Simulation summary

Within r2SCAN+D3(BJ)-ATM, BeCd3Te3S (Cm) (remark: doubtful: it includes the strain energy of another functional's geometry) is found to have a formation energy of -0.59 eV/atom.
Ir2GaAl (P4/mmm) was studied in PBEsol + spin-orbit coupling, where its TCR at 300 K equals 0.35 % per K, its specific electrical resistance at 77 K equals 2.1 μΩ cm, its 300 K resistivity of a 8 nm line along the most conductive of the three axes equals 42 μΩ cm, its electronic mean free path λ at T = 300 K weighted by contribution to the current equals 27 nm, its Drude relaxation time at 300 K equals 24 fs and its electronic thermal conductivity κe at 300 K estimated using the Wiedemann-Franz law equals 67 W m⁻¹ K⁻¹.